DFT results

La4Cu2O5Se2 (space group #115)
functional: r²SCAN
net moment: 0.00 μB/formula unit

LaTiF7 (space group Pmmn)
functional: r2SCAN+rVV10
net moment: 0.00 μB/formula unit

Ba4Sr4Cu7CoO24 (space group #8)
functional: r²SCAN
net moment: 1.68 μB/formula unit

RbAu intermetallic (space group #221)
functional: GGA-PBE
net moment: 0.00 μB/formula unit

copper tin arsenide (CuSn2As3) (space group #9)
functional: r²SCAN
net moment: 0.00 μB/formula unit

AgCuSiS3 (space group #4)
functional: r2SCANh
net moment: 0.00 μB/formula unit

LiCl·H2O (space group #63)
functional: r2SCAN+rVV10
net moment: 0.00 μB/formula unit

Cu3Ni4HfV16O48 (space group C2)
functional: HSE
remark: the magnetic order is undecided
net moment: 9.00 μB/formula unit

barium iron phosphide (BaFeP) (space group #129)
functional: r2SCAN+rVV10
net moment: 0.00 μB/formula unit

hafnium molybdenum nitride (Hf3MoN4) (space group #221)
functional: r²SCAN
net moment: 1.6 μB/formula unit

Ta4Os intermetallic (space group #87)
functional: r²SCAN
net moment: 0.00 μB/formula unit

zinc tungsten oxide (Zn3WO6) (space group #146)
functional: r2SCAN+rVV10
net moment: 0.00 μB/formula unit

barium titanium oxide (Ba4Ti3O10) (space group #42)
functional: r2SCAN+rVV10
net moment: 0.00 μB/formula unit

zirconium molybdenum iron germanide (ZrMo3Fe3Ge6) (space group #35)
functional: rev-vdW-DF2
remark: not the ground state
net moment: 6.88 μB/formula unit

VZn3 intermetallic (space group #194)
functional: SCAN+rVV10
remark: another spin order may be lower
net moment: 1.22 μB/formula unit

Mn3FeCo2Ni6 (space group Pmm2)
functional: r²SCAN
remark: doubtful: the cell isn't fully relaxed; another spin order may be lower
net moment: 21.73 μB/formula unit

Ac3MgIr intermetallic (space group #160)
functional: GGA-PBEsol
net moment: 0.00 μB/formula unit

Hf2V2SSe7 (space group #156)
functional: r2SCAN+D3(BJ)
remark: another spin order may be lower
net moment: 2.04 μB/formula unit

zinc beryllium nitride (ZnBe2N2) (space group #139)
functional: r²SCAN
net moment: 0.00 μB/formula unit

lithium vanadium beryllium hydride (Li2VBeH6) (space group #2)
functional: r²SCAN
net moment: 0.00 μB/formula unit

C6H8N4 (space group Pna21)
functional: r²SCAN
net moment: 0.00 μB/formula unit

calcium zinc arsenide (CaZnAs4) (space group #22)
functional: r²SCAN
net moment: 0.00 μB/formula unit

rubidium iron oxide (Rb3FeO4) (space group #44)
functional: r2SCAN+U
net moment: 3.00 μB/formula unit

lithium indium telluride (LiIn5Te8) (space group #111)
functional: r2SCAN+rVV10
net moment: 0.00 μB/formula unit